DFT results

When PuTe (plutonium telluride) (Pm3̄m, No. 221) is calculated with DFT-PBEsol, the cell volume V (Z = 1) is 51.91 Å³.
When TiWMo₂Si₈ (I4̄m2, No. 119) is calculated with DFT-PBEsol, the cell volume V (Z = 2) is 323.5 Å³.
We ran r2SCAN-L on L12 FePd₃ (Pm3̄m, No. 221) and found that its cell volume V is 58.56 Å³, its number of atoms in the cell is 4 and its volume per atom is 14.64 Å³.
We ran SevenNet-l3i5 (machine-learned potential) on Ba2SbTaO6 (Fm-3m) and found that its cell volume V (40 atoms) is 635.1 Å³ and its volume per atom is 15.88 Å³.
When alpha-Fe2O3 (R-3c) is calculated with r2SCAN+U, the cell volume V (hexagonal axes, 30 atoms) is 304.2 Å³ and the volume per atom is 10.14 Å³.
We ran optB86b-vdW on Na₂In₂GeSe₆ (Cc, No. 9) and found that its cell volume V (Z = 4) is 1265 Å³.
When NaLiZnSe₂ (P3m1, No. 156) is calculated with SCAN+rVV10, the cell volume V is 101.8 Å³ and the number of atoms in the cell is 5.
We ran PBE0 on NiB (nickel monoboride) (Cmcm, No. 63) and found that its cell volume V is 62.64 Å³, its number of atoms in the cell is 8 and its volume per atom is 7.830 Å³.
When PtInGa (Pnma, No. 62) is calculated with DFT-r2SCAN, the cell volume V (Z = 4) is 236.5 Å³.
When IrO2 (Pa-3) is calculated with vdW-DF, the cell volume V (12 atoms) is 122.9 Å³ and the volume per atom is 10.24 Å³.
We ran PET-MAD-S 1.6 (machine-learned potential) on Ba2Hf2N3F3 (P4mm) (remark: doubtful: it relaxed to a cell whose proportions differ from the given one's by over 8%) and found that its cell volume V (Z = 1) is 162.8 Å³ and its volume per atom is 16.28 Å³.
When Li₆CdIn (Amm2, No. 38) is calculated with DFT-r2SCAN, the cell volume V (16 atoms) is 292.5 Å³.
We ran DFT-PBEsol on Li₂SiWO₆ (R3, No. 146) and found that its cell volume V (hexagonal axes, 30 atoms) is 291.1 Å³.
When ZnTe (P63/mmc) is calculated with DFT-r2SCAN, the cell volume V is 94.76 Å³ and the number of atoms in the cell is 4.
We ran r2SCAN+rVV10 on Mg(HF)₂(BF₄)₂ (P2₁/c, No. 14) and found that its cell volume V is 317.1 Å³ and its number of formula units Z is 2.
We ran MACE-MPA-0 (machine-learned potential) on PdAuAgSn (R3̄m, No. 166) and found that its cell volume V (hexagonal axes) is 441.5 Å³, its number of atoms in the cell is 24 and its volume per atom is 18.39 Å³.
When Hf₃B (Pnma, No. 62) is calculated with DFT-r2SCAN, the cell volume V is 282.9 Å³ and the number of atoms in the cell is 16.
When InGaAl₂P₃N (Pm, No. 6) is calculated with DFT-PBE, the cell volume V (Z = 1) is 155.5 Å³.
We ran DFT-r2SCAN on YSc4Cu5 (P4/mmm) and found that its cell volume V (Z = 1) is 176.5 Å³.
When Heusler Ni₂VAl is calculated with PET-OMat-S (machine-learned potential), the cell volume V (16 atoms) is 193.6 Å³ and the volume per atom is 12.10 Å³.
When CuGe₂N₃ (Cmc2₁, No. 36) is calculated with DFT-PBE, the cell volume V (Z = 4) is 279.9 Å³ and the volume per atom is 11.66 Å³.
When YAuIn5 (P4/mmm) is calculated with DFT-r2SCAN, the cell volume V (Z = 1) is 170.7 Å³.
We ran MACE-MPA-0 (machine-learned potential) on Si₄C₃Ge (P4̄3m, No. 215) and found that its cell volume V (Z = 1) is 102.4 Å³ and its volume per atom is 12.81 Å³.
We ran DFT-PBEsol on W₅Co₂Ni₅ (C2/m, No. 12) and found that its cell volume V (24 atoms) is 299.7 Å³.